Calculated properties

* Y6NiPt3Ag6 intermetallic in P-6, no. 174: GGA-PBEsol volume of the conventional unit cell 331.9 Å³, number of atoms in the cell 16
* manganese(III) fluoride in P312, no. 149: r²SCAN+U volume of the conventional unit cell (8 atoms) 119.0 Å³
* Mg(BF4)I in Cm, no. 8: r2SCAN meta-GGA volume of the conventional unit cell (14 atoms) 240.1 Å³
* WTi intermetallic in Fd-3m, no. 227: PET-MAD-S 1.6 (machine-learned potential) volume of the conventional unit cell 258.2 Å³, number of atoms in the cell 16, volume per atom 16.14 Å³